{"compound": "Nb3In", "space_group": "Pm-3n", "method": "r2SCAN", "remark": "has imaginary modes; without LO-TO splitting", "highest-frequency Γ mode without LO–TO splitting [cm-1]": 198}
{"compound": "alpha-ThSiO4", "method": "HSE06", "computed VBM–CBM gap [eV]": 6.98}